Within r2SCAN0, trigonal BeRbSiF$_7$ (P3m1, No. 156) is found to have a unit cell volume of 149.9 Å³ and a number of atoms in the cell of 10.
Within DFT-r2SCAN, cubic potassium hexafluoromolybdate(III) (Fm-3m, No. 225) is found to have a unit-cell volume of 728.9 Å³ and a number of atoms in the cell of 40.
barium calcium zirconium oxide (BaCaZr₂O₆) (P4/mmm) was studied in rigid-ion Morse (force field), where its unit cell volume (10 atoms) equals 143.9 Å³ and its volume per atom equals 14.39 Å³.
tetragonal Hf$_2$Si$_2$SeS (P4mm, No. 99) was studied in DFT-PBEsol, where its unit cell volume equals 101.2 Å³ and its number of formula units Z equals 1.
Within r2SCAN+rVV10, tetragonal BiCaCs (P4/nmm, No. 129) is found to have a unit-cell volume (Z = 2) of 266.6 Å³ and a volume per atom of 44.43 Å³.
Within DFT-r2SCAN, marcasite-type copper diselenide is found to have a unit-cell volume (6 atoms) of 117.4 Å³.
cubic MoCrF$_6$ (Fm-3m, No. 225) was studied in DFT-PBE, where its unit cell volume equals 498.6 Å³, its number of formula units Z equals 4 and its volume per atom equals 15.58 Å³.
triclinic BiLa$_3$Sc$_4$O$_{12}$ (P1, No. 1) was studied in DFT-PBEsol, where its unit cell volume (Z = 1) equals 264.1 Å³.